First-principles data

Calculations on hole carriers in ordered MgHf0.5Zr0.5N2 (space group P2/m, monoclinic) with r²SCAN with spin–orbit coupling yield a max. power factor/τ (T = 300 K) of 18 ×10¹⁰ W/(m K² s), a max. power factor/τ (T = 600 K) of 48 ×10¹⁰ W/(m K² s) and a max. power factor/τ (T = 900 K) of 80 ×10¹⁰ W/(m K² s).
With r²SCAN+U, we obtain for CoTi4(PO4)6 (space group R-3, rhombohedral) (at 300 K) a lattice thermal conductivity along the a axis within a single 100 nm grain of 2.2 W/m·K, a lattice thermal conductivity κL of an individual 100 nm crystallite along the b axis of 2.2 W/m·K and a c-axis κph within one 100 nm crystallite of 1.9 W/m·K.
With r²SCAN+U, we obtain for FeZr(PO4)3 (space group Pna21) an enthalpy of formation of -2.38 eV per atom.
With optB88-vdW, we obtain for Ti3Cu (space group Pm-3m, cubic) (on the lattice of Zr3Cu) a net magnetization of 0.00 μ_B/atom.
With r²SCAN with HSE06 band edges, we obtain for interstitial Mg in Mg6GeO8 (space group Fm-3m) (in the growth that favours it most) (remark: further charges may be stable) a defect formation energy at mid-gap of 0.03 eV.
With hybrid DFT (HSE06), we obtain for SnP2O6F2 (space group P-3, trigonal) a calculated min. direct gap of 6.89 eV, a calculated energy gap including spin-orbit interaction of 6.64 eV and a calculated direct gap Eg,dir with spin-orbit coupling included of 6.89 eV.
Calculations on Ba on the K site in wadeite (K2ZrSi3O9) with r²SCAN with HSE06 band edges (remark: further charges may be stable) yield a zero-phonon line energy E_ZPL for capture of a hole by the defect with charge 0 of 5.36 eV, a Franck–Condon relaxation energy on hole trapping by the 0 charge state of 1.25 eV, a mean phonon energy of the q → q + 1 hole-capture transition with q = 0 of 84 meV, a lower bound on the Huang–Rhys factor S for hole capture in charge state 0 of 14.8, a crossing-point barrier for nonradiative multiphonon hole capture by the center in charge state 0 of 3.38 eV and a luminescence peak if a centre of charge 0 captures a hole radiatively of 4.11 eV.
With DFT-PBEsol, we obtain for CaLa3Ni2Si2 (space group P1, triclinic) (on the lattice of CaLa3Pt2Si2) an electronic density of states near the Fermi level (within about 0.4 eV) of 0.885 states/eV per atom.
Calculations on Y5Mg4Al4 (space group I4/m, tetragonal) with DFT (r2SCAN) yield an unsigned quadrupole coupling constant (QCC) of Al of 3.97 MHz and a frequency of the uppermost Al NQR line of 1.13 MHz.
With DFT (r2SCAN), we obtain for Ca3Sn5 (space group Cmcm, orthorhombic) a cell volume per atom of 28.3 A^3/atom.
Calculations on a neutral Sn vacancy (6-fold site) in ZrCuSn (space group P31m, trigonal) (27-atom cell) with HISS yield an electronic density of states near the Fermi level (within about 0.4 eV) of 0.354 states/eV per atom.
Calculations on the Au3Zn/In2AsP(001) metal-semiconductor junction with r²SCAN with HSE06 band edges (remark: this method failed its lab check) yield a p-type Schottky barrier height of 0.66 eV.